DFT results

1. KHg₂AlTe₄ in I222, #23: DFT-r2SCAN average volume per atom 36.8 Å³ per atom